With HSE06 + spin-orbit coupling, we obtain for PtAs2 (Pa-3) an intrinsic carrier concentration n$_i$ at T = 600 K of 8.3e+16 cm^-3 and an intrinsic carrier concentration n$_i$ at T = 900 K of 1.4e+18 cm^-3.

With r2SCAN+rVV10, we obtain for LiBiO$_2$(OH)$_2$ (P2$_1$/c) a shear modulus μ of 41 GPa and a Young's modulus of elasticity of 102 GPa.

Calculations on interstitial H in Cs3Pr2PmS6 (C2/m) (in the growth that favours it most) with r2SCAN+rVV10 with HSE06 band edges yield an energy of formation for net charge +1 with the electron chemical potential at the VBM of -0.20 eV and an energy of formation for net charge -1 with the electron chemical potential at the VBM of 3.94 eV.

Calculations on a statistically disordered mixed crystal of Lu$_{0.5}$Zr$_{0.5}$Ge$_2$ (Cmcm) with r2SCAN yield an average zirconium–germanium nearest-neighbour (NN) separation of 2.93 Å and an average lutetium–germanium nearest-neighbour (NN) separation of 2.95 Å.

With r2SCAN, we obtain for Zr$_2$GaSi (Amm2) a shear modulus μ of 88.0 GPa, a Young's modulus of elasticity of 217 GPa, a lateral contraction ratio ν of 0.23, a D$_{calc}$ of 6.31 g/cm^3, a bulk modulus B of 134 GPa and a universal anisotropy index A^U of 0.63.

With r2SCAN+rVV10, we obtain for Ga(010) on In2O3(110) (bixbyite structure) (remark: this method failed its lab check) a reversible work per unit area to separate the interface into two free surfaces of 1.66 J m⁻², a work of adhesion W$_{ad}$ (at most 2γ_metal) of 1.66 J m⁻² and a contact angle of 75 deg.

With r2SCAN, we obtain for CaAgSn (P$\bar{6}$m2) a bare Drude plasma energy of 3.15 eV, a lowest of the three principal unscreened plasma energies of 2.21 eV, a first (lowest) plasmon energy of 12.08 eV, a fraction of incident sunlight absorbed by an opaque specimen of 48 %, a daylight transmission at 10 nm thickness of 20 % and a hyperbolic bandwidth of 0.00 eV.

Calculations on pseudowollastonite-type strontium germanate (C2/c) with r2SCAN yield a root-mean-square displacement of Sr along one axis at 0 K of 0.041 Å, a root-mean-square displacement of Ge along one axis at 0 K of 0.037 Å and a root-mean-square displacement of O along one axis at 0 K of 0.062 Å.

With HSE06, we obtain for TlUVO$_6$ (C2) a theoretical VBM–CBM gap of 3.88 eV.

With PBEsol, we obtain for Ti5Al (Cmmm) (-0.8% biaxial strain in the (001) plane) a cell volume per atom of 16.2 Å^3/atom.

With HSE06, we obtain for Ca$_6$RuN$_5$ (Cmcm) a theoretical VBM–CBM gap of 1.50 eV.

With r2SCAN+rVV10, we obtain for SrP (P$\bar{6}$2m) (600 K) an a-axis lattice thermal conductivity of 2.8 W/(m·K), a b-direction phonon thermal conductivity k$_{ph}$ of 2.8 W/(m·K) and a lattice thermal conductivity along the c axis of 2.9 W/(m·K).

With r2SCAN, we obtain for Ca2LaRu (Pnma) a magnetic moment per atom of 0.08 μB per atom.

With PBEsol+DMFT, we obtain for RuPtCuAl (Pmmm) a largest long-lived d-shell local moment in the paramagnetic state of 0.253 Bohr magnetons, a largest unscreened (instantaneous) d-shell local moment of 1.469 Bohr magnetons and a m*/m$_{band}$ of 1.229.

Calculations on MoNi$_3$ (Pmmn) with r2SCAN yield a plasma frequency of 3.90 eV, an rms Fermi velocity ⟨v_F²⟩^(1/2) of 2.94 ×10⁵ m/s, a ρλ of 10.4 ×10⁻¹⁶ Ω m², an ω$_p$,min of 2.40 eV, a maximum plasma frequency of 5.69 eV and a figure of merit ρλ along the optimal transport axis of 4.84 ×10⁻¹⁶ Ω m².

Calculations on SrAuZn$_2$Ge (I4mm) with r2SCAN yield a mean atoms-in-molecules (AIM) charge on Sr of 1.42 e, a mean atoms-in-molecules (AIM) charge on Au of -1.11 e, a mean atoms-in-molecules (AIM) charge on Zn of 0.22 e and a mean atoms-in-molecules (AIM) charge on Ge of -0.74 e.

Calculations on P on S's site in GaS (P-6m2) (site 2i at 2/3 1/3 0.15) with DD-RSH-CAM yield a (0/-1) charge transition level above the VBM of 0.81 eV and a (0/-1) charge transition level below the CBM of 1.96 eV.

Calculations on CsTlFe$_2$O$_4$ (P1) with r2SCAN+rVV10 yield a shear modulus μ of 19 GPa and a Young's modulus of elasticity of 47 GPa.

With HSE06, we obtain for Cs$_2$MnCr$_3$F$_{12}$ (R$\bar{3}$m) a theoretical VBM–CBM gap of 0.00 eV.

With r2SCAN, we obtain for RhAgZn4 (C2/m) a density of states at the Fermi level of 0.29 per eV per atom.

Calculations on Fe on Ga's site in Sr3Ga2P4 (C2/c) with r2SCAN with HSE06 band edges yield an unpaired-electron count n$_{unp}$ at a net charge of +1 of 4, an unpaired-electron count n$_{unp}$ at a net charge of 0 of 5, an unpaired-electron count n$_{unp}$ at a net charge of -1 of 4 and an unpaired-electron count n$_{unp}$ at a net charge of -2 of 3.

With r2SCAN+rVV10, we obtain for InGaN$_2$(100) [wurtzite (11-20)] covered by Co$_2$MnAl(100) a shortest nearest-neighbour distance across the interface of 1.91 Å and an interfacial dipole shift of -0.67 eV.

With r2SCAN+rVV10, we obtain for beta-germanium(IV) sulfide (P2$_1$/c) a lattice thermal conductivity along the a axis at 300 K from the Boltzmann transport equation with r2SCAN of 1.69 W/(m·K), a BTE-calculated b-direction phonon thermal conductivity κ$_{ph}$ at 300 K in r2SCAN of 1.64 W/(m·K), a lattice contribution to the c-axis thermal conductivity at 300 K from Boltzmann transport theory at the r2SCAN level of 0.53 W/(m·K), a Λ$_{50}$ at 300 K (phonon BTE, r2SCAN) of 16.0 nm, a κ$_L$ (avg., isotopically pure, 300 K, r2SCAN-BTE) of 1.33 W/(m·K) and a relative weight of four-phonon processes in the scattering of heat-conducting phonons at 300 K (r2SCAN Boltzmann transport) of 17.3 %.

With r2SCAN, we obtain for YRh3B2 (P6/mmm) a λ$_e$-ph of 0.72, a percentage of the electron-phonon coupling constant λ from the three lowest branches of 55 %, a superconducting T$_c$ of 4.0 K, a superconducting Tc from anisotropic theory of 5.0 K, a critical temperature T$_c$ estimated with McMillan's equation of 4.6 K and an Allen–Dynes T$_c$ of 4.8 K.

Calculations on MoMnGaN (P-3m1) with r2SCAN yield an average DOS within approximately ±0.4 eV of the Fermi level of 0.625 states/eV per atom, a DOS spin polarization near E$_F$ of -28.96 % and a highest spin moment of any atom of 2.249 Bohr magnetons.

With HSE06 + spin-orbit coupling, we obtain for p-type transport in Cd$_3$TeO$_6$ (cadmium orthotellurate) (R$\bar{3}$) an absolute Seebeck coefficient S(T = 300 K) at doping level N = 1e+18 cm⁻³ of 756 μV/K, an absolute Seebeck coefficient S(T = 300 K) at doping level N = 1e+19 cm⁻³ of 557 μV/K, an absolute Seebeck coefficient S(T = 300 K) at doping level N = 1e+20 cm⁻³ of 359 μV/K and an absolute Seebeck coefficient S(T = 300 K) at doping level N = 1e+21 cm⁻³ of 163 μV/K.

With r2SCAN+U, we obtain for LiMn$_3$(HSeO$_3$)$_6$(SeO$_3$)$_2$ (R$\bar{3}$) an elastic constant C$_{15}$ of 0.6 GPa.

With r2SCAN, we obtain for SrMg$_6$Ag$_4$ (P$\bar{6}$m2) (remark: metallic, and in good metals electrons carry most of the heat) a bulk-to-shear modulus ratio of 3.11, a speed of longitudinal sound waves of 3.96 km/s, a shear sound velocity of 1.88 km/s, an average sound velocity of 2.11 km/s, a T$_{Debye}$ of 224 K and a minimum lattice thermal conductivity κ$_{min}$ of 0.54 W/(m·K).

Calculations on WMoS4 (P-6m2) (temperature: 300) with r2SCAN+rVV10 yield a κ$_L$ along the highest-κ direction at 300 K (r2SCAN, BTE) of 144.58 W/(m·K), a κ$_L$ (avg., isotopically pure, 300 K, r2SCAN-BTE) of 123.88 W/(m·K), a relative weight of four-phonon processes in the scattering of heat-conducting phonons at 300 K (r2SCAN Boltzmann transport) of 3.2 %, a Λ$_{50}$ at 300 K (phonon BTE, r2SCAN) of 276.8 nm, a lattice thermal conductivity along the a axis at 300 K from the Boltzmann transport equation with r2SCAN of 144.58 W/(m·K) and a BTE-calculated b-direction phonon thermal conductivity κ$_{ph}$ at 300 K in r2SCAN of 144.58 W/(m·K).

Calculations on Pr3AsSe2 (P-3m1) with r2SCAN (remark: 4f levels left out) yield a theoretical VBM–CBM gap of 0.00 eV.

Calculations on Zr$_4$Cu$_2$C (Fd$\bar{3}$m) with r2SCAN yield a reflectivity (450 nm) of 45 %, a reflectivity (550 nm) of 43 %, a reflectivity (633 nm) of 54 % and a reflectivity (650 nm) of 53 %.

Calculations on Li$_4$PdHgSn$_2$ (P$\bar{4}$m2) with r2SCAN yield a formation energy from the elements of -0.49 eV atom⁻¹.